First-principles data

[r²SCAN+rVV10] La8IrSe4S3 (space group R-3m), (01-12) surface, ending in La4Se2S2 over La4IrSe2S: work function = 2.20 eV
[r²SCAN+rVV10] ZrSnSe4 (space group P2/m), sheet, 1 layer (remark: doubtful): work function = 6.17 eV
[WC] Br2 La1, S on the Br site (SBr) in a sheet, 1 out of 24 (remark: doubtful: the cells may differ in a second way, such as a distortion that only some of them made, so their differences needn't come from the stated change): work function = 4.01 eV
[r2SCAN] N1 Zr6 (space group P-3m1, No. 164), (10-19) surface: work function = 3.35 eV
[r2SCAN] La6 Si1 Sn2 (space group Amm2, No. 38), (011) surface, La-terminated, with La and Si beneath: work function = 2.73 eV
[r2SCAN] Gd5Ir2 (space group C2/c), (100) surface, ending in Gd over Ir: work function = 2.71 eV
[r2SCAN] perovskite-type LaRh3B, (111) surface, terminated by a half layer of B, with LaRh3 beneath: work function = 3.98 eV
[r2SCAN] Zr3Zn3C (space group Fd-3m), (111) surface, ending in Zn3C over Zn: work function = 4.56 eV